Calculated properties

When N on Se's site in HgCd2Te2Se (Cmc21) is calculated with HSE06 hybrid DFT, the (0/-) charge transition level above the VBM is 0.03 eV and the (0/-) charge transition level below the CBM is 0.98 eV. When a S atom occupying a N lattice site in triclinic C17H16N2 (P-1) (crystallographic site 2i, (x, y, z) = (0.17, 0.87, 0.19)) is calculated with r2SCAN+rVV10 with HSE06 band edges, the (0/-) charge transition level above the VBM is 3.25 eV and the (0/-) charge transition level below the CBM is 0.33 eV.